DFT-r2SCAN gives FeCuC in P3m1 a unit cell volume (6 atoms) of 58.74 Å³ and a volume per atom of 9.790 Å³.
DFT-HSE06 gives huntite-type YGa3(BO3)4 in R32 a unit cell volume (hexagonal axes) of 575.4 Å³ and a number of formula units Z of 3.
DFT-r2SCAN gives Zr2P2SeS in P4mm a cell volume V of 114.6 Å³ and a number of formula units Z of 1.
DFT-r2SCAN gives Li2Zn3O4 in P-4m2 a unit-cell volume (Z = 1) of 94.41 Å³.